First-principles data

Formula	Space group	Method	Result
Tl2SrO2	#166	r2SCAN+rVV10	energy above the hull (EAH) 0.0 meV per atom; crystal binding energy relative to isolated atoms 4.13 eV/atom; ρ_calc 8.56 g/cc; energy of formation including the spin-orbit interaction -1.610 eV/atom
NaRaY(BO3)2	#148	DFT-r2SCAN	energy above the hull (EAH) 6 meV per atom; crystal binding energy relative to isolated atoms 6.27 eV/atom; ρ_calc 4.88 g/cc; energy of formation including the spin-orbit interaction -2.987 eV/atom
Pu4ZrO10	R-3m	DFT-r2SCAN	energy above the hull (EAH) 29 meV per atom; crystal binding energy relative to isolated atoms 6.72 eV/atom; ρ_calc 10.68 g/cc
SrSi(AsO4)2	#12	DFT-r2SCAN	energy above the hull (EAH) 71 meV per atom; crystal binding energy relative to isolated atoms 5.05 eV/atom; ρ_calc 4.34 g/cc
CuNpCl5	#15	r2SCAN+rVV10	energy above the hull (EAH) 72 meV per atom; crystal binding energy relative to isolated atoms 3.95 eV/atom; ρ_calc 4.03 g/cc; energy of formation including the spin-orbit interaction -1.713 eV/atom
Gd3NiAlS7	#173	DFT-r2SCAN	energy above the hull (EAH) 0.0 meV per atom; crystal binding energy relative to isolated atoms 5.25 eV/atom; ρ_calc 5.22 g/cc
Tl3Sc2USe6	#12	r2SCAN+rVV10	energy above the hull (EAH) 15 meV per atom; crystal binding energy relative to isolated atoms 4.50 eV/atom; ρ_calc 7.22 g/cc; energy of formation including the spin-orbit interaction -1.316 eV/atom
NaTlTcF6	#163	DFT-r2SCAN	energy above the hull (EAH) 25 meV per atom; crystal binding energy relative to isolated atoms 4.17 eV/atom; ρ_calc 4.45 g/cc; energy of formation including the spin-orbit interaction -2.517 eV/atom
K2CeCu2S4	#12	DFT-r2SCAN	energy above the hull (EAH) 0.0 meV per atom; crystal binding energy relative to isolated atoms 4.19 eV/atom; ρ_calc 3.88 g/cc
BaCaMn2O5	#123	r2SCAN+U	energy above the hull (EAH) 8 meV per atom; ρ_calc 5.44 g/cc
CsPuH2Cl8	#2	r2SCAN+rVV10	energy above the hull (EAH) 23 meV per atom; crystal binding energy relative to isolated atoms 3.17 eV/atom; ρ_calc 3.50 g/cc; energy of formation including the spin-orbit interaction -1.560 eV/atom
Bi2FeF8	#12	r2SCAN+U	energy above the hull (EAH) 24 meV per atom; ρ_calc 6.47 g/cc; energy of formation including the spin-orbit interaction -2.469 eV/atom